DFT results

With r2SCAN with spin–orbit coupling, we obtain for ScAs$_3$S$_6$ (space group P2$_1$/m) (remark: The undoped crystal's own electrons and holes change the coefficient by 10 μV/K or more up to 10¹⁸ per cm³ at 600 K and up to 10¹⁹ at 900 K, and the second set's often at heavier doping and lower temperature too. Those values, of which some even have their sign reversed, hang on the gap, and on giving electrons and holes the same relaxation time. r2SCAN usually makes a gap too narrow. HSE06 gives these bands a gap of 1.25 eV) a thermopower S (undoped, T = 600 K) of -348 μV/K and a thermopower S (undoped, T = 900 K) of -252 μV/K. Calculations on In$_2$CaBa$_2$As$_4$ (space group C2/m) with HSE06 with spin–orbit coupling yield an intrinsic thermopower along the most conductive direction at 600 K of -701 μV/K, an intrinsic thermopower along the most conductive direction at 900 K of -519 μV/K, a Seebeck coeff. (intrinsic, 2nd most conductive direction, 600 K) of 303 μV/K, a Seebeck coeff. (intrinsic, 2nd most conductive direction, 900 K) of 321 μV/K, a Seebeck coeff. (intrinsic, 3rd most conductive direction, 600 K) of -315 μV/K and a Seebeck coeff. (intrinsic, 3rd most conductive direction, 900 K) of -266 μV/K. Calculations on half-Heusler SnIrNb with r2SCAN with spin–orbit coupling (remark: The undoped crystal's own electrons and holes change the coefficient by 10 μV/K or more up to 10¹⁸ per cm³ at 600 K and up to 10¹⁹ at 900 K, and the second set's often at heavier doping and lower temperature too. Those values, of which some even have their sign reversed, hang on the gap, and on giving electrons and holes the same relaxation time. HSE06 gives these bands a gap of 1.24 eV) yield a thermopower S (undoped, T = 600 K) of -337 μV/K and a thermopower S (undoped, T = 900 K) of -212 μV/K. With r2SCAN with spin–orbit coupling, we obtain for YAsOSe$_2$ (space group P4/nmm) (remark: The undoped crystal's own electrons and holes change the coefficient by 10 μV/K or more up to 10¹⁸ per cm³ at 300 K, up to 10¹⁹ at 600 K and up to 10²⁰ at 900 K, and the second set's often at heavier doping and lower temperature too. Those values, of which some even have their sign reversed, hang on the gap, and on giving electrons and holes the same relaxation time. r2SCAN usually makes a gap too narrow) a thermopower S (undoped, T = 900 K) of -58 μV/K. With r2SCAN with spin–orbit coupling, we obtain for PdGeSeS2 (space group C2/m) (remark: The undoped crystal's own electrons and holes change the coefficient by 10 μV/K or more up to 10¹⁸ per cm³ at 900 K, and the second set's often at heavier doping and lower temperature too. Those values hang on the gap, and on giving electrons and holes the same relaxation time. r2SCAN usually makes a gap too narrow) a thermopower S (undoped, T = 600 K) of -478 μV/K and a thermopower S (undoped, T = 900 K) of -394 μV/K. Calculations on Ba3Zr2S7 (space group I4/mmm) with r2SCAN with spin–orbit coupling (remark: The undoped crystal's own electrons and holes change the coefficient by 10 μV/K or more up to 10¹⁸ per cm³ at 600 K and up to 10¹⁹ at 900 K, and the second set's often at heavier doping and lower temperature too. Those values, of which some even have their sign reversed, hang on the gap, and on giving electrons and holes the same relaxation time. r2SCAN usually makes a gap too narrow. HSE06 gives these bands a gap of 1.24 eV) yield an intrinsic Seebeck coefficient along the a axis at 600 K of -604 μV/K, an intrinsic Seebeck coefficient along the a axis at 900 K of -412 μV/K, a Seebeck coefficient along c at zero doping and T = 600 K of 897 μV/K and a Seebeck coefficient along c at zero doping and T = 900 K of 675 μV/K. With r2SCAN with spin–orbit coupling, we obtain for Zn$_7$CdSe$_8$ (space group F-43m) a thermopower S (undoped, T = 900 K) of -619 μV/K. Calculations on MgPTe$_3$ (space group C2/m) with HSE06 with spin–orbit coupling yield an intrinsic thermopower along the most conductive direction at 900 K of -287 μV/K, a Seebeck coeff. (intrinsic, 2nd most conductive direction, 900 K) of -330 μV/K and a Seebeck coeff. (intrinsic, 3rd most conductive direction, 900 K) of -39 μV/K. With HSE06 with spin–orbit coupling, we obtain for SnMgAsP (space group I2$_1$2$_1$2$_1$) an intrinsic Seebeck coefficient along the a axis at 900 K of -566 μV/K, an undoped b-axis Seebeck coefficient at 900 K of -582 μV/K and a Seebeck coefficient along c at zero doping and T = 900 K of -552 μV/K. Calculations on AgPtAsS2 (space group Cmc21) with HSE06 with spin–orbit coupling yield a thermopower S (undoped, T = 600 K) of -176 μV/K and a thermopower S (undoped, T = 900 K) of -139 μV/K. With r2SCAN with spin–orbit coupling, we obtain for Mo$_2$WSe$_2$S$_4$ (space group P3m1) (remark: The undoped crystal's own electrons and holes change the coefficient by 10 μV/K or more up to 10¹⁹ per cm³ at 900 K, and the second set's often at heavier doping and lower temperature too. Those values hang on the gap, and on giving electrons and holes the same relaxation time. r2SCAN usually makes a gap too narrow. HSE06 gives these bands a gap of 1.08 eV) a thermopower S (undoped, T = 600 K) of -177 μV/K and a thermopower S (undoped, T = 900 K) of -119 μV/K. With HSE06 with spin–orbit coupling, we obtain for HfGeTe (space group P4/nmm) an intrinsic Seebeck coefficient along the a axis at 300 K of -2 μV/K, an intrinsic Seebeck coefficient along the a axis at 900 K of 0 μV/K, a Seebeck coefficient along c at zero doping and T = 600 K of -20 μV/K and a Seebeck coefficient along c at zero doping and T = 900 K of -26 μV/K. With r2SCAN with spin–orbit coupling, we obtain for BaSb$_2$ (space group P2$_1$/m) (remark: The undoped crystal's own electrons and holes change the coefficient by 10 μV/K or more up to 10²⁰ per cm³ at 300 K, up to 10²⁰ at 600 K and up to 10²⁰ at 900 K, and the second set's often at heavier doping and lower temperature too. Those values, of which some even have their sign reversed, hang on the overlap, and on giving electrons and holes the same relaxation time. r2SCAN can close a real gap. HSE06 gives these bands no gap) a thermopower S (undoped, T = 300 K) of -24 μV/K, a thermopower S (undoped, T = 600 K) of -26 μV/K and a thermopower S (undoped, T = 900 K) of -30 μV/K. Calculations on AgErSi (space group P-62m) with HSE06 yield a thermopower S (undoped, T = 300 K) of -18 μV/K, a thermopower S (undoped, T = 600 K) of -19 μV/K and a thermopower S (undoped, T = 900 K) of -13 μV/K. Calculations on CdCu$_2$GeTe$_2$S$_2$ (space group C2) with r2SCAN with spin–orbit coupling (remark: The undoped crystal's own electrons and holes change the coefficient by 10 μV/K or more up to 10¹⁸ per cm³ at 600 K and up to 10¹⁹ at 900 K, and the second set's often at heavier doping and lower temperature too. Those values, of which some even have their sign reversed, hang on the gap, and on giving electrons and holes the same relaxation time. r2SCAN usually makes a gap too narrow. HSE06 gives these bands a gap of 0.97 eV) yield a Seebeck coeff. (intrinsic, 3rd most conductive direction, 300 K) of -538 μV/K, a Seebeck coeff. (intrinsic, 3rd most conductive direction, 600 K) of -263 μV/K and a Seebeck coeff. (intrinsic, 3rd most conductive direction, 900 K) of -165 μV/K. Calculations on Sn$_2$MgLa (space group I-42m) with HSE06 with spin–orbit coupling yield an intrinsic Seebeck coefficient along the a axis at 300 K of -1 μV/K, an intrinsic Seebeck coefficient along the a axis at 600 K of 6 μV/K, an intrinsic Seebeck coefficient along the a axis at 900 K of 16 μV/K, a Seebeck coefficient along c at zero doping and T = 300 K of -3 μV/K, a Seebeck coefficient along c at zero doping and T = 600 K of -5 μV/K and a Seebeck coefficient along c at zero doping and T = 900 K of -2 μV/K. Calculations on Ba$_2$SiP$_2$ (space group P2$_1$/c) with r2SCAN with spin–orbit coupling (remark: The undoped crystal's own electrons and holes change the coefficient by 10 μV/K or more up to 10¹⁸ per cm³ at 600 K and up to 10¹⁹ at 900 K, and the second set's often at heavier doping and lower temperature too. Those values, of which some even have their sign reversed, hang on the gap, and on giving electrons and holes the same relaxation time. r2SCAN usually makes a gap too narrow. HSE06 gives these bands a gap of 0.80 eV) yield a thermopower S (undoped, T = 300 K) of -259 μV/K, a thermopower S (undoped, T = 600 K) of -198 μV/K and a thermopower S (undoped, T = 900 K) of -187 μV/K. With r2SCAN with spin–orbit coupling, we obtain for AgBaSb (space group P6$_3$/mmc) (remark: The undoped crystal's own electrons and holes change the coefficient by 10 μV/K or more up to 10¹⁸ per cm³ at 300 K, up to 10¹⁹ at 600 K and up to 10¹⁹ at 900 K, and the second set's often at heavier doping and lower temperature too. Those values hang on the gap, and on giving electrons and holes the same relaxation time. r2SCAN usually makes a gap too narrow. HSE06 gives these bands a gap of 0.33 eV) a thermopower S (undoped, T = 300 K) of 68 μV/K, a thermopower S (undoped, T = 600 K) of 16 μV/K and a thermopower S (undoped, T = 900 K) of 15 μV/K. With HSE06 with spin–orbit coupling, we obtain for α-tin monoxide (space group P4/nmm) a thermopower S (undoped, T = 300 K) of -331 μV/K, a thermopower S (undoped, T = 600 K) of -184 μV/K and a thermopower S (undoped, T = 900 K) of -138 μV/K. Calculations on cadmium diphosphide (space group I4$_1$22) with r2SCAN with spin–orbit coupling (remark: The undoped crystal's own electrons and holes change the coefficient by 10 μV/K or more up to 10¹⁸ per cm³ at 900 K, and the second set's often at heavier doping and lower temperature too. Those values hang on the gap, and on giving electrons and holes the same relaxation time. r2SCAN usually makes a gap too narrow. HSE06 gives these bands a gap of 1.36 eV) yield a thermopower S (undoped, T = 600 K) of -232 μV/K and a thermopower S (undoped, T = 900 K) of -165 μV/K. With HSE06 with spin–orbit coupling, we obtain for Ga3AsSe3 (space group Cm) a thermopower S (undoped, T = 900 K) of -479 μV/K. Calculations on Cd$_2$BiAg$_3$O$_6$ (space group C2/m) with HSE06 with spin–orbit coupling yield a thermopower S (undoped, T = 600 K) of -354 μV/K and a thermopower S (undoped, T = 900 K) of -230 μV/K. With r2SCAN with spin–orbit coupling, we obtain for GaBiSr$_2$O$_6$ (space group I4/m) (remark: The undoped crystal's own electrons and holes change the coefficient by 10 μV/K or more up to 10¹⁹ per cm³ at 900 K, and the second set's often at heavier doping and lower temperature too. Those values hang on the gap, and on giving electrons and holes the same relaxation time. r2SCAN usually makes a gap too narrow. HSE06 gives these bands a gap of 1.80 eV) an intrinsic Seebeck coefficient along the a axis at 600 K of -673 μV/K, an intrinsic Seebeck coefficient along the a axis at 900 K of -457 μV/K, a Seebeck coefficient along c at zero doping and T = 600 K of -474 μV/K and a Seebeck coefficient along c at zero doping and T = 900 K of -334 μV/K. Calculations on defect chalcopyrite mercury gallium telluride with HSE06 with spin–orbit coupling yield a thermopower S (undoped, T = 600 K) of -512 μV/K and a thermopower S (undoped, T = 900 K) of -379 μV/K. Calculations on Mg$_2$BaGe$_2$ (space group I4/mmm) with HSE06 with spin–orbit coupling yield an intrinsic Seebeck coefficient along the a axis at 300 K of 6 μV/K, an intrinsic Seebeck coefficient along the a axis at 600 K of 12 μV/K, an intrinsic Seebeck coefficient along the a axis at 900 K of 15 μV/K, a Seebeck coefficient along c at zero doping and T = 300 K of -14 μV/K, a Seebeck coefficient along c at zero doping and T = 600 K of -37 μV/K and a Seebeck coefficient along c at zero doping and T = 900 K of -73 μV/K. With r2SCAN with spin–orbit coupling, we obtain for ZrTi2Ni2Pd2As4 (space group Pm) (remark: The undoped crystal's own electrons and holes change the coefficient by 10 μV/K or more up to 10²⁰ per cm³ at 300 K, up to 10²¹ at 600 K and up to 10²¹ at 900 K, and the second set's often at heavier doping and lower temperature too. Those values, of which some even have their sign reversed, hang on the overlap, and on giving electrons and holes the same relaxation time. r2SCAN can close a real gap. HSE06 gives these bands no gap) a Seebeck coeff. (intrinsic, 3rd most conductive direction, 300 K) of -4 μV/K, a Seebeck coeff. (intrinsic, 3rd most conductive direction, 600 K) of -42 μV/K and a Seebeck coeff. (intrinsic, 3rd most conductive direction, 900 K) of -67 μV/K. With r2SCAN with spin–orbit coupling, we obtain for SrBiO3 (space group C2/c) (remark: The undoped crystal's own electrons and holes change the coefficient by 10 μV/K or more up to 10¹⁸ per cm³ at 600 K and up to 10¹⁹ at 900 K, and the second set's often at heavier doping and lower temperature too. Those values, of which some even have their sign reversed, hang on the gap, and on giving electrons and holes the same relaxation time. r2SCAN usually makes a gap too narrow. HSE06 gives these bands a gap of 1.29 eV) an intrinsic thermopower along the most conductive direction at 600 K of -383 μV/K, an intrinsic thermopower along the most conductive direction at 900 K of -297 μV/K, a Seebeck coeff. (intrinsic, 2nd most conductive direction, 600 K) of -121 μV/K, a Seebeck coeff. (intrinsic, 2nd most conductive direction, 900 K) of -109 μV/K, a Seebeck coeff. (intrinsic, 3rd most conductive direction, 600 K) of -443 μV/K and a Seebeck coeff. (intrinsic, 3rd most conductive direction, 900 K) of -283 μV/K. With r2SCAN with spin–orbit coupling, we obtain for BiAgP$_2$S$_6$ (space group P-1) (remark: The undoped crystal's own electrons and holes change the coefficient by 10 μV/K or more up to 10¹⁸ per cm³ at 900 K, and the second set's often at heavier doping and lower temperature too. Those values hang on the gap, and on giving electrons and holes the same relaxation time. r2SCAN usually makes a gap too narrow. HSE06 gives these bands a gap of 1.56 eV) a thermopower S (undoped, T = 600 K) of -440 μV/K and a thermopower S (undoped, T = 900 K) of -264 μV/K. Calculations on CuAg$_2$AsS$_4$ (space group I-4) with r2SCAN with spin–orbit coupling (remark: The undoped crystal's own electrons and holes change the coefficient by 10 μV/K or more up to 10¹⁸ per cm³ at 600 K and up to 10¹⁹ at 900 K, and the second set's often at heavier doping and lower temperature too. Those values, of which some even have their sign reversed, hang on the gap, and on giving electrons and holes the same relaxation time. r2SCAN usually makes a gap too narrow. HSE06 gives these bands a gap of 1.34 eV) yield a thermopower S (undoped, T = 300 K) of -662 μV/K, a thermopower S (undoped, T = 600 K) of -297 μV/K and a thermopower S (undoped, T = 900 K) of -177 μV/K. With r2SCAN with spin–orbit coupling, we obtain for Cd$_3$Hg$_2$SeS$_4$ (space group I-4m2) (remark: The undoped crystal's own electrons and holes change the coefficient by 10 μV/K or more up to 10¹⁸ per cm³ at 600 K and up to 10¹⁹ at 900 K, and the second set's often at heavier doping and lower temperature too. Those values, of which some even have their sign reversed, hang on the gap, and on giving electrons and holes the same relaxation time. r2SCAN usually makes a gap too narrow) a thermopower S (undoped, T = 300 K) of -684 μV/K, a thermopower S (undoped, T = 600 K) of -326 μV/K and a thermopower S (undoped, T = 900 K) of -212 μV/K. With r2SCAN with spin–orbit coupling, we obtain for Rh2WO6 (space group P42/mnm) (remark: The undoped crystal's own electrons and holes change the coefficient by 10 μV/K or more up to 10²⁰ per cm³ at 300 K, up to 10²¹ at 600 K and up to 10²¹ at 900 K, and the second set's often at heavier doping and lower temperature too. Those values, of which some even have their sign reversed, hang on the gap, and on giving electrons and holes the same relaxation time. r2SCAN usually makes a gap too narrow. HSE06 gives these bands a gap of 1.21 eV) an intrinsic Seebeck coefficient along the a axis at 300 K of -54 μV/K, an intrinsic Seebeck coefficient along the a axis at 600 K of -61 μV/K, an intrinsic Seebeck coefficient along the a axis at 900 K of -100 μV/K, a Seebeck coefficient along c at zero doping and T = 300 K of 36 μV/K and a Seebeck coefficient along c at zero doping and T = 900 K of -6 μV/K. Calculations on indium phosphide with r2SCAN with spin–orbit coupling yield a thermopower S (undoped, T = 600 K) of -606 μV/K and a thermopower S (undoped, T = 900 K) of -365 μV/K.